the Bethe-Salpeter equation for an X-ray absorption spectrum (on r²SCAN's bands) gives Rb2LiIrH6 in Fm-3m a Bethe–Salpeter Li 1s photoabsorption cross section at the lowest-energy peak of 19.14 Mb.